Y₂Mg₇OsAu₈Sn₉ (space group Imm2) was studied in GGA-PBEsol, where its formation enthalpy equals -0.47 eV/atom.